Lu5GaS9 (P-1), Zr on Lu's site, site 2i at 0.36 0.16 0.77
functional: DFT-HSE06
remark: further charges may be stable
(0/+) level relative to the valence band maximum: 2.27 eV
(0/+) level's depth below the conduction band minimum: 0.48 eV

MgTe6Zn5 (P3m1, no. 156), +1.6% biaxial strain in (10-10), no Poisson relaxation
functional: DFT-PBEsol
lowest optical phonon frequency at Γ (imaginary shown as negative): 23.08 cm⁻¹

BaAg2SnTe3Se (P1)
functional: r2SCAN+rVV10
C11: 47.8 GPa
C12: 19.6 GPa
C13: 19.8 GPa
C22: 50.8 GPa
C23: 21.7 GPa
C33: 50.5 GPa

Ca4CdSi4Zn3 (Imm2, no. 44)
functional: PET-MAD-S 1.6 (machine-learned potential)
E_f: -0.49 eV atom⁻¹

CdMg3O4 (P-4m2, no. 115)
functional: HSEsol+SOC
theoretical E_gap: 3.20 eV

alpha-LiAlH4 (P21/c)
functional: DFT-r2SCAN
theoretical E_gap: 5.14 eV

EuLiLuS3 (C2/m, no. 12)
functional: DFT-r2SCAN
first-neighbor distance r(Li–S): 2.46 Å
first-neighbor distance r(Lu–S): 2.66 Å
first-neighbor distance r(Eu–S): 2.91 Å

CuK3Si2Sn2 (Pmmn, no. 59)
functional: DFT-HSE06
theoretical smallest direct gap: 1.15 eV
density: 2.98 g cm⁻³

wolframite-type scandium orthoniobate, Bi replacing Nb (BiNb), on 1 of 4 sublattice sites
functional: r2SCAN+D3(BJ)-ATM
substitution energy E_sub: 7.34 eV

In3Nb12Pt (Pmmm, no. 47)
functional: DFT-r2SCAN
unscreened free-carrier plasma energy ħω_p: 2.69 eV
minimum unscreened ħω_p over polarizations: 2.10 eV
first (lowest) plasmon energy: 18.90 eV
Q_LSP (−ε′/ε″) at 633 nm: 0.19
solar absorptance αs (opaque): 35 %
fraction of daylight transmitted by a 10-nm-thick film: 16 %

hafnium zirconate (Pc, no. 7), defect pair of Y replacing Hf and Ga replacing Hf (YHf–GaHf), ordered alloy structure
functional: PBE0
remark: the host may rearrange around Ga_Hf–Y_Hf(+2); the host may rearrange around Ga_Hf–Y_Hf(+1)
(+/2+) level relative to the valence band maximum: 0.87 eV

Cu3Au-type CrPt3
functional: DFT-PBEsol
Debye temperature ΘD from the average sound velocity: 341.0 K